Computed values

the hexagonal YSi2 (10-10)/tetragonal AlGaAs2 (112) [zincblende (110)] interface, coincidence cell 4 was studied in r2SCAN+rVV10 with HSE06 band edges (remark: this method failed a lab check: a barrier's change between two metals on one substrate), where its ΦBn equals 1.12 eV and its ΦBp equals 0.627 eV. C3H12CuN2O9S (P-1, triclinic) was studied in HSE06 hybrid DFT, where its computed Eg equals 4.29 eV. Within r2SCAN meta-GGA, Cs3RbSn4Bi4 (Cm, monoclinic) (-1.5% uniaxial strain along [001]) is found to have an average volume per atom of 43.1 A^3/atom. Within r2SCAN meta-GGA, Zr4Ti3TaMn12Ni4 (R3, rhombohedral) (remark: the magnetic order is undecided) is found to have a largest site-resolved magnetic moment of 3.13 μB, a μ_0M_s of 0.42 T and an unsigned degree of spin polarisation at EF of 15 %. Na4NiTeO6 (P-1) was studied in r2SCAN+U, where its local magnetic moment on Ni equals 1.70 μB. Pd3Tl2SeS (R3m, rhombohedral) was studied in BEEF-vdW, where its E_f equals -0.34 eV/atom. YSc3Zr2N6 (C2/m, monoclinic) was studied in r2SCAN meta-GGA, where its average volume of yttrium atoms by Bader partitioning equals 12.0 Å3, its average volume of scandium atoms by Bader partitioning equals 9.0 Å3, its average volume of zirconium atoms by Bader partitioning equals 11.3 Å3 and its average volume of nitrogen atoms by Bader partitioning equals 13.9 Å3. Within HSE06 hybrid DFT, MgWN2 (P6_3/mmc, hexagonal) is found to have a computed minimum direct energy gap of 2.40 eV. Within r2SCAN meta-GGA, SrHf2N3 (P-3m1, trigonal) is found to have a reflectivity difference ΔR between polarisations at λ = 555 nm of 4 points. Within r2SCAN meta-GGA, Ta3MoMn2 (P4/mmm, tetragonal) is found to have a colour parameter L* of 81, a color coordinate a* of -1, a CIE 1976 b* coordinate of 0.00 and a chroma in the CIE L*a*b* colour space of 1. In2BiSbS4 (P2/m, monoclinic) was studied in DFT (PBEsol), where its average volume per atom equals 24.2 A^3/atom. Bi2S2Te (R3m) was studied in rev-vdW-DF2 (remark: without LO-TO splitting), where its highest Γ-point phonon frequency equals 233 cm^-1.